ScPd6Si2 [P-62m] / r2SCAN-L / unit cell volume (Z = 1) 136.7 Å³
Hf2TaInC [P4/mmm] / hybrid DFT (HSE06) / unit cell volume 88.16 Å³ / number of formula units Z 1